DFT results

CuGaTeSe (space group Cc, #9), Te vacancy, at the defect's most favorable μ limit / r²SCAN+rVV10 with HSE06 band edges (remark: further charges may be stable) / formation energy (charge +2, Fermi level at VBM): 2.10 eV / formation energy (charge +1, Fermi level at VBM): 2.84 eV / formation energy (charge 0, Fermi level at VBM): 2.15 eV / formation energy (charge -1, Fermi level at VBM): 3.10 eV / formation energy (charge -2, Fermi level at VBM): 3.92 eV / formation energy (charge -3, Fermi level at VBM): 5.73 eV
ZrRe6B3 (space group P63mc) / DFT-r2SCAN / shear modulus: 145 GPa / Young's modulus: 379 GPa